DFT results

At the DFT-PBE level, ZnTe (R3m, no. 160) shows a theoretical density of 6.04 g/cm^3, a formation energy with respect to competing phases of 307 meV/atom, a cohesive energy E<sub>c</sub> of 1.92 eV/atom and a N(E<sub>F</sub>) of 0.12 per eV per atom. In experiments on ZnTe (F-43m), the density is 5.636 g/cm³ (300 K). In experiments on ZnTe (ZnS type, F-43m), the cohesive energy is 109 kcal/mol, or 2.36 eV per atom (atomization enthalpy at 298 K, thermochemical cycle). According to r2SCAN+rVV10, RbZnSb (P4/nmm) has a theoretical density of 4.98 g/cm^3, a formation energy with respect to competing phases of 50 meV/atom, a cohesive energy E<sub>c</sub> of 2.21 eV/atom and a N(E<sub>F</sub>) of 0.14 per eV per atom. According to DFT (r2SCAN), Ruddlesden-Popper Sr<sub>2</sub>TiO<sub>4</sub> has a theoretical density of 5.01 g/cm^3, a formation energy with respect to competing phases of -11 meV/atom and a cohesive energy E<sub>c</sub> of 6.15 eV/atom. Experiment gives it a density of 4.7 g/cm³. According to DFT (r2SCAN), AuTaCl<sub>7</sub> (P1, no. 1) has a theoretical density of 3.86 g/cm^3, a formation energy with respect to competing phases of 14 meV/atom and a cohesive energy E<sub>c</sub> of 3.46 eV/atom. At the DFT-PBEsol level, BaNb<sub>2</sub>O<sub>5</sub> (I4<sub>1</sub>/amd, no. 141) shows a theoretical density of 6.62 g/cm^3 and a N(E<sub>F</sub>) of 0.27 per eV per atom. According to DFT (r2SCAN), Hf<sub>3</sub>NbPb<sub>2</sub>C<sub>2</sub> (P3m1, no. 156) has a theoretical density of 12.56 g/cm^3, a formation energy with respect to competing phases of 34 meV/atom, a cohesive energy E<sub>c</sub> of 6.42 eV/atom and a N(E<sub>F</sub>) of 0.41 per eV per atom. At the r2SCAN+D4 level, HfNF (R-3m, no. 166) shows a theoretical density of 9.01 g/cm^3. According to DFT (r2SCAN), Mn<sub>2</sub>Th<sub>3</sub>Ge<sub>2</sub>O<sub>4</sub> (I4/mmm, no. 139) has a theoretical density of 9.10 g/cm^3, a formation energy with respect to competing phases of -8 meV/atom, a cohesive energy E<sub>c</sub> of 6.49 eV/atom and a N(E<sub>F</sub>) of 0.02 per eV per atom. According to DFT (r2SCAN), Li<sub>2</sub>BeSiTe<sub>4</sub> (I-4, no. 82) has a theoretical density of 4.23 g/cm^3, a formation energy with respect to competing phases of -1 meV/atom and a cohesive energy E<sub>c</sub> of 3.20 eV/atom. According to DFT-PBE, IrP (P63/mmc) (no spin) has a theoretical density of 12.36 g/cm^3, a cohesive energy E<sub>c</sub> of 5.71 eV/atom and a N(E<sub>F</sub>) of 0.54 per eV per atom. At the r2SCAN+rVV10 level, CsSn<sub>2</sub>Cl<sub>5</sub> (Ima2, no. 46) shows a theoretical density of 3.77 g/cm^3, a formation energy with respect to competing phases of -13 meV/atom and a cohesive energy E<sub>c</sub> of 3.33 eV/atom. According to DFT (r2SCAN), Na<sub>4</sub>Pt<sub>7</sub>Tl<sub>2</sub> (R-3m, no. 166) (spin polarisation off) has a theoretical density of 12.89 g/cm^3, a cohesive energy E<sub>c</sub> of 4.00 eV/atom and a N(E<sub>F</sub>) of 0.56 per eV per atom. At the DFT (r2SCAN) level, YFeB<sub>4</sub> (Pbam, no. 55) shows a theoretical density of 5.43 g/cm^3, a formation energy with respect to competing phases of -22 meV/atom, a cohesive energy E<sub>c</sub> of 6.17 eV/atom and a N(E<sub>F</sub>) of 0.21 per eV per atom. According to DFT-PBE, SmRu3B2 (P6/mmm) has a theoretical density of 9.79 g/cm^3, a formation energy with respect to competing phases of 5 meV/atom and a N(E<sub>F</sub>) of 0.62 per eV per atom. At the r2SCAN+rVV10 level, Cd<sub>3</sub>Ge<sub>4</sub>Te<sub>7</sub> (R3, no. 146) shows a theoretical density of 6.60 g/cm^3, a formation energy with respect to competing phases of 71 meV/atom, a cohesive energy E<sub>c</sub> of 2.89 eV/atom and a N(E<sub>F</sub>) of 0.04 per eV per atom. According to DFT (r2SCAN), ZrTc<sub>2</sub> (Fd-3m, no. 227) has a theoretical density of 9.35 g/cm^3, a cohesive energy E<sub>c</sub> of 6.40 eV/atom and a N(E<sub>F</sub>) of 1.18 per eV per atom. According to DFT (r2SCAN), CeNb<sub>6</sub>Ru<sub>3</sub> (C2/m, no. 12) has a theoretical density of 9.51 g/cm^3, a formation energy with respect to competing phases of 80 meV/atom, a cohesive energy E<sub>c</sub> of 6.36 eV/atom and a N(E<sub>F</sub>) of 0.67 per eV per atom. According to r2SCAN+rVV10, Li<sub>5</sub>V<sub>3</sub>O<sub>8</sub> (F222, no. 22) has a theoretical density of 3.95 g/cm^3 and a cohesive energy E<sub>c</sub> of 5.41 eV/atom. At the DFT (r2SCAN) level, ThTiO<sub>4</sub> (I4<sub>1</sub>/amd, no. 141) shows a theoretical density of 6.38 g/cm^3, a formation energy with respect to competing phases of 32 meV/atom and a cohesive energy E<sub>c</sub> of 7.37 eV/atom. According to DFT (r2SCAN), Li<sub>2</sub>AgGeO<sub>4</sub> (P4/nmm, no. 129) has a theoretical density of 4.39 g/cm^3, a formation energy with respect to competing phases of 158 meV/atom, a cohesive energy E<sub>c</sub> of 4.14 eV/atom and a N(E<sub>F</sub>) of 0.05 per eV per atom. According to DFT-PBE, Cs<sub>2</sub>PbVI<sub>6</sub> (P2<sub>1</sub>/c, no. 14) has a theoretical density of 4.83 g/cm^3 and a cohesive energy E<sub>c</sub> of 2.70 eV/atom. According to DFT (r2SCAN), CeRhSi2 (Cmcm) has a theoretical density of 6.71 g/cm^3, a formation energy with respect to competing phases of 10 meV/atom, a cohesive energy E<sub>c</sub> of 5.66 eV/atom and a N(E<sub>F</sub>) of 0.91 per eV per atom. According to r2SCAN+rVV10, Mn<sub>5</sub>Cu<sub>8</sub>Sb (Cmmm, no. 65) has a theoretical density of 8.03 g/cm^3, a cohesive energy E<sub>c</sub> of 3.81 eV/atom and a N(E<sub>F</sub>) of 0.42 per eV per atom. According to DFT (r2SCAN), ordered HfTa<sub>0.5</sub>Nb<sub>0.5</sub>N<sub>2</sub> (P-6m2, no. 187) (P-6m2 site ordering, fraction of unlike pairs = 40%) has a theoretical density of 12.91 g/cm^3 and an average nearest-neighbor distance ⟨d<sub>NN</sub>⟩ of 2.221 Å.